Calculations on Ba2FeSbO6 (Fm-3m) with r2SCAN+U yield a formation enthalpy of -2.43 eV atom⁻¹.
Calculations on 1T-GeTe2 (P-3m1) with r2SCAN+rVV10 yield a V/N of 28.4 Å³/atom.
Calculations on PrY3H6 (P-3m1) with r2SCANh yield a D_calc of 4.77 g/cm³ and a signed distance to the hull of all other phases (positive above) of 12 meV atom⁻¹.
With r2SCAN with HSE06 band edges, we obtain for Si at the Sb position in Ba4Sb6O19 (I23) (in the growth that favours it most) (remark: further charges may be stable) a defect formation energy at mid-gap of 2.87 eV.
With r²SCAN, we obtain for pentaniobium trisilicide (I4/mcm) (at 600 K) a phonon frequency below which 50% of the heat is carried of 93 1/cm and a phonon frequency below which 90% of the heat is carried of 148 1/cm.
Calculations on a (11-20) surface slab of InAu2SbBi2 (about 9 Å thick (on the ordered crystal's own axes), with Al for the outermost In) with r²SCAN yield a WF of 4.15 eV.
With r2SCAN+rVV10 with HSE06 band edges, we obtain for P-6m2 GaSe(0001) on Fm-3m MgSe(100) a valence band offset ΔEv (positive if lower in MgSe) of 0.01 eV and a conduction band offset ΔEc (positive if lower in MgSe) of -0.74 eV.
With GGA-PBEsol, we obtain for KTlZn2P2 (P-3m1) an electron band mass of 0.32 m0.
Calculations on lead metastannate (Cmcm) with GGA-PBEsol yield a wavenumber of the lowest-lying optical phonon at the Brillouin zone centre (negative if imaginary) of 47.82 1/cm.
With HSE06+BSE, we obtain for TiCl4 (I-42m) an Eb^exc of the direct-exciton ground state of 2.727 eV and a spectral position of the lowest-energy bright exciton of 2.453 eV.
Calculations on a neutral Ga vacancy (site 3 of 6) in Ga6Al2P5As3 (Pm) (32-atom cell, from the pure elements) with DFT-LDA (remark: doubtful: it includes the strain energy of another functional's geometry) yield a formation energy of 3.55 eV.
With r2SCAN+rVV10, we obtain for C18H32Cl2N12O4Zn (P-1) an average QTAIM charge of Zn of 1.33 e, an average QTAIM charge of C of 0.62 e, an average QTAIM charge of O of -1.24 e, an average QTAIM charge of N of -1.33 e, an average QTAIM charge of H of 0.31 e and an average QTAIM charge of Cl of -0.77 e.